Calculated properties

* interface between a-Si0.7La0.3O1.85 and GaN: r2SCAN with hybrid band edges (remark: a learned potential made the glass; this method failed a lab check: barrier for electrons) electron barrier 3.332 eV
* Ba-Ag compound BaAg (space group Pnma): DFT-r2SCAN phonon energy below which half of the resistivity at 77 K lies 6.8 meV
* nordgauite (MnAl2(PO4)2F2·5H2O): r2SCAN+U energy above hull 0.0 meV/atom, density 2.51 g/cm³
* iron tantalum telluride Fe2TaTe3 (space group P2_1/m): r2SCAN+rVV10 volume 23.9 Å³/atom
* strontium iridium oxide Sr2Ir2O7 (space group Fd-3m), (1 1 0)-oriented surface: DFT-r2SCAN surface energy 1.10 J/m2
* amorphous Ge29Sb20Te51: r2SCAN+rVV10 (remark: a learned potential made the glass) density 5.657 g/cm³, Young's modulus 24.799 GPa, mean coordination 2.836, mean bond length 2.770 Å, formation energy 0.048 eV/atom
* lead cadmium tin selenide PbCdSn2Se4 (space group Pm), neutral missing tin atom (v_{Sn}) (site 1 of 2), pure-element reservoirs, 32-atom supercell: MACE-MPA-0 (machine-learned potential) (remark: doubtful: it includes the strain energy of another functional's geometry) defect formation energy 0.63 eV
* Y2Rh3Cu (space group R-3m): DFT-r2SCAN field gradient Vzz (Y) 0.02 ×10²¹ V/m², field gradient Vzz (Rh) -7.75 ×10²¹ V/m², field gradient's asymmetry (Rh) 0.64, field gradient Vzz (Cu) -3.94 ×10²¹ V/m², field gradient's asymmetry (Cu) 0.00, quadrupole coupling size (Cu) 21.0 MHz
* P63/mmc Tb(0001) on P63/mmc CuScO2(10-10): r2SCAN+rVV10 (remark: this method failed a lab check: work of separation) work of separation 2.67 J/m²
* AgScP2O7 (space group C2): DFT-r2SCAN (remark: signs depend on the cell's orientation) piezoelectric strain coefficient (d34) 4.6 pC/N, piezoelectric strain coefficient (d36) -10.5 pC/N
* Y-Au-Al compound Y4AuAl3 (space group P4/mmm): DFT-PBEsol energy of formation -0.53 eV/atom
* Ag5BS4 (space group Pmmn): DFT-r2SCAN (remark: without LO-TO splitting) top optical phonon 625 cm-1